Calculated properties

We ran PBEsol+DMFT on Zr4NbN4 (space group #87) and found that its coefficient of the T-linear term in the electronic heat capacity is 8.127 mJ/(mol K²).

When Mg2RhAu (space group #123) is calculated with r²SCAN, the energy above hull (E_hull) is 0.0 meV atom⁻¹, the E_coh is 3.66 eV/atom, the electronic DOS g(E_F) is 0.23 per eV per atom, the bare Sommerfeld coefficient is 2.16 mJ/(mol K²), the crystallographic density D_x is 9.13 g/cc and the formation energy with SOC is -0.595 eV/atom.

We ran r²SCAN on ZrCrPd14 (space group #123) and found that its energy above hull (E_hull) is 22 meV atom⁻¹, its E_coh is 4.43 eV/atom, its electronic DOS g(E_F) is 1.11 per eV per atom, its bare Sommerfeld coefficient is 41.9 mJ/(mol K²) and its crystallographic density D_x is 11.17 g/cc.

We ran r²SCAN on NbMn4P2 (space group #136) and found that its energy above hull (E_hull) is 127 meV atom⁻¹, its E_coh is 4.21 eV/atom, its electronic DOS g(E_F) is 0.56 per eV per atom, its bare Sommerfeld coefficient is 9.24 mJ/(mol K²) and its crystallographic density D_x is 7.16 g/cc.

When NbW (space group #65) (at a pressure of 10 GPa) is calculated with PBEsol+DMFT, the coefficient of the T-linear term in the electronic heat capacity is 2.652 mJ/(mol K²).

When TiNb2Sn (space group #131) is calculated with PBEsol+DMFT, the coefficient of the T-linear term in the electronic heat capacity is 20.532 mJ/(mol K²).

We ran r²SCAN on Sr2YbIrO6 (space group #14) and found that its energy above hull (E_hull) is 0.0 meV atom⁻¹, its E_coh is 5.50 eV/atom, its electronic DOS g(E_F) is 0.25 per eV per atom, its bare Sommerfeld coefficient is 5.8 mJ/(mol K²), its crystallographic density D_x is 7.84 g/cc and its formation energy with SOC is -2.549 eV/atom.

We ran r²SCAN on LaAmN2 (space group #166) and found that its energy above hull (E_hull) is 44 meV atom⁻¹, its E_coh is 5.32 eV/atom, its electronic DOS g(E_F) is 0.52 per eV per atom, its bare Sommerfeld coefficient is 4.92 mJ/(mol K²), its crystallographic density D_x is 10.04 g/cc and its formation energy with SOC is -1.432 eV/atom.

We ran r²SCAN on yttrium iridate (Y2Ir2O7) (space group #227) and found that its energy above hull (E_hull) is 0.0 meV atom⁻¹, its E_coh is 6.16 eV/atom, its electronic DOS g(E_F) is 0.25 per eV per atom, its bare Sommerfeld coefficient is 6.4 mJ/(mol K²), its crystallographic density D_x is 8.53 g/cc and its formation energy with SOC is -2.324 eV/atom.

When Sr3Pd4Zn4 (space group #71) is calculated with r²SCAN, the energy above hull (E_hull) is 25 meV atom⁻¹, the E_coh is 3.08 eV/atom, the electronic DOS g(E_F) is 0.38 per eV per atom, the bare Sommerfeld coefficient is 9.8 mJ/(mol K²) and the crystallographic density D_x is 6.48 g/cc.

We ran r²SCAN+rVV10, harmonic on HgZnTe2 (space group I-42d) and found that its edge wavenumber ratio ν_high/ν_low for the first gap in the r2SCAN lattice vibration spectrum (1 in the absence of a gap) is 1.15, its zero-point energy E_ZP from r2SCAN phonons is 19.7 meV atom⁻¹ and its r²SCAN-calculated S_vib at 298 K is 188.8 J/(mol K).

We ran r²SCAN on Cu2PtNi (space group Pmmm) and found that its lowest zone-center optical phonon frequency (negative if imaginary) is 102.7 1/cm, its directionally averaged linear coefficient of thermal expansion (CTE) at 300 K is 11.73 ppm/°C, its mean Gruneisen parameter ⟨γ⟩ (300 K) is 2.149, its C_p at 300 K is 99.12 J/(mol K) and its entropy at 298.15 K is 136.16 J/(mol K).

When LaAs2P (space group #6) is calculated with r²SCAN, the isochoric heat capacity C_V at T = 50 K is 32.4 J/(mol K), the isochoric heat capacity C_V at T = 100 K is 65.2 J/(mol K), the isochoric heat capacity C_V at T = 200 K is 87.6 J/(mol K), the isochoric heat capacity C_V at T = 298 K is 93.6 J/(mol K), the isochoric heat capacity C_V at T = 600 K is 98.4 J/(mol K) and the isochoric heat capacity C_V at T = 1000 K is 99.2 J/(mol K).

We ran r²SCAN on ScCo2B6 (space group #71) and found that its energy above hull (E_hull) is 80 meV atom⁻¹, its E_coh is 6.04 eV/atom, its electronic DOS g(E_F) is 0.30 per eV per atom, its bare Sommerfeld coefficient is 6.39 mJ/(mol K²) and its crystallographic density D_x is 5.04 g/cc.

When Ag4In3 (space group #139) is calculated with r²SCAN, the energy above hull (E_hull) is 44 meV atom⁻¹, the E_coh is 2.68 eV/atom, the electronic DOS g(E_F) is 0.29 per eV per atom, the bare Sommerfeld coefficient is 4.76 mJ/(mol K²) and the crystallographic density D_x is 9.19 g/cc.

We ran r²SCAN on Sc2ZnIn (space group #225) and found that its energy above hull (E_hull) is 23 meV atom⁻¹, its E_coh is 3.44 eV/atom, its electronic DOS g(E_F) is 0.76 per eV per atom, its bare Sommerfeld coefficient is 7.16 mJ/(mol K²) and its crystallographic density D_x is 5.48 g/cc.

We ran r²SCAN on amorphous Fe79W13Ta8 (remark: a learned potential made the glass) and found that its S_vib(300 K) is 3.74 k_B per atom and its ZPE is 34.8 meV atom⁻¹.

We ran r²SCAN+rVV10 on ZnInGeAs3 (space group Cm) and found that its energy above hull (E_hull) is 26 meV atom⁻¹, its E_coh is 3.17 eV/atom, its electronic DOS g(E_F) is 0.003 per eV per atom, its bare Sommerfeld coefficient is 0.048 mJ/(mol K²) and its crystallographic density D_x is 5.47 g/cc.

We ran r²SCAN on Nd2Ni2Cd (space group #127) and found that its energy above hull (E_hull) is 21 meV atom⁻¹, its electronic DOS g(E_F) is 0.63 per eV per atom, its bare Sommerfeld coefficient is 7.40 mJ/(mol K²) and its crystallographic density D_x is 8.06 g/cc.

Experiment gives HgSe (F-43m) a heat capacity of 49.8 J/(mol K) (300 K). Experiment gives HgSe (zincblende, F-43m) a bulk modulus of 50 GPa. We ran r²SCAN+rVV10 on cinnabar-type mercury selenide (HgSe) (space group #154) and found that its B_static is 25 GPa, its bulk modulus of elasticity at 0 K is 25 GPa, its bulk modulus of elasticity at 300 K is 21 GPa, its Cp at 300 K is 49.2 J/(mol K) and its specific heat c at T = 300 K is 0.176 J/g·K.

We ran PBEsol+DMFT on CsVTe3 (space group #20) and found that its coefficient of the T-linear term in the electronic heat capacity is 4.235 mJ/(mol K²).

When Ni6AgBi (space group P4/mmm) is calculated with PBEsol+DMFT, the coefficient of the T-linear term in the electronic heat capacity is 60.032 mJ/(mol K²).

We ran r²SCAN on Pd5Se8 (space group #216) and found that its energy above hull (E_hull) is 45 meV atom⁻¹, its E_coh is 3.43 eV/atom, its electronic DOS g(E_F) is 0.31 per eV per atom, its bare Sommerfeld coefficient is 9.4 mJ/(mol K²) and its crystallographic density D_x is 6.70 g/cc.

We ran PBEsol+DMFT on ZrVNi2Ge4 (space group #99) (at the lattice parameters of ZrTiNi2Ge4) and found that its coefficient of the T-linear term in the electronic heat capacity is 27.744 mJ/(mol K²).